Calculated properties

| Crystal | Symmetry | Method | Conventional cell volume (hexagonal axes, Z = 3) [Å³] |
|---|---|---|---|
| rhombohedral Ti₄MoC₂N₃ | R3m, rhombohedral | DFT (PBEsol) | 289.5 |